Computed values

When rock-salt ScN (Fm-3m) (+1.2% uniaxial strain along [110]) is calculated with PBEsol, the lowest zone-centre optic mode frequency (negative when imaginary) is 283.8 cm^-1.

We ran HSE06 on KZnP (P6_3/mmc) and found that its theoretical smallest direct band-gap energy Eg,dir is 1.62 eV, its density ρ is 3.04 g/cc and its E_hull (compound itself excluded from the hull) is -92 meV/atom.

When AgIrO3 (Cmcm) is calculated with r²SCAN, the ΔHf is -0.55 eV atom⁻¹.

We ran r2SCAN+rVV10 on NaLa3SnSe3 (Pm-3m) and found that its mean atomic volume is 30.2 A^3/atom.